DFT results

| Crystal | Space group | System | Method | Result |
|---|---|---|---|---|
| CoRhFeGa | Pmmm | - | PBEsol+DMFT | largest persistent d-electron local moment in the paramagnet 2.705 Bohr magnetons; largest instantaneous d-shell magnetic moment 2.879 Bohr magnetons |
| orthorhombic niobium phosphide (NbP) | Pnma | same cell size and shape as WP | PBEsol+DMFT | largest persistent d-electron local moment in the paramagnet 0.034 Bohr magnetons; largest instantaneous d-shell magnetic moment 1.708 Bohr magnetons; quasiparticle mass renormalization 1.076 |